Formula & Space group & System & Functional & Result \\
\hline
As1 O4 Ta1 & Pna2$_1$ & - & HSE06 & computed E$_g$^dir 4.49 eV; computed band gap in the presence of spin-orbit coupling 4.48 eV \\
Cu1 Ta2 W1 & P4/mmm & - & r2SCAN & ΔH$_f$ 0.04 eV per atom \\
GaAl2As3 & P3m1 & +1.2% biaxial strain in the (0001) plane & HSE06 & strain perpendicular to the (0001) plane -0.581 % \\
Cd3Y2O6 & R3m & - & MACE-MPA-0 (machine-learned potential) & G$_{Hill}$ 27.35 GPa; Young's modulus (Voigt–Reuss–Hill average) 75.48 GPa; stiffness matrix element C11 160.5 GPa; stiffness matrix element C12 107.6 GPa; stiffness matrix element C13 67.37 GPa; stiffness matrix element C33 147.8 GPa \\